Simulation summary

AlGa2Mg2S6Se2V (#8) / rSCAN / highest spin magnetic moment among all atomic sites 1.838 μB / optical transition energy (median) 6.129 eV